## Al4Se3S (space group P3m1)
PBEsol+D3 results
volume of the conventional unit cell (8 atoms): 186.6 Å³

## MnOF (space group P41212)
r2SCAN+rVV10 results
cell volume V: 126.2 Å³
number of formula units Z: 4
volume per atom: 10.52 Å³

## MnPdCoPt$_5$ (space group Pmm2, #25)
DFT (PBEsol) results
unit-cell volume (Z = 1): 113.4 Å³

## Rb$_2$PdOSe (space group Imm2, #44)
r2SCAN+D3(BJ)-ATM results
conventional cell volume (Z = 2): 236.0 Å³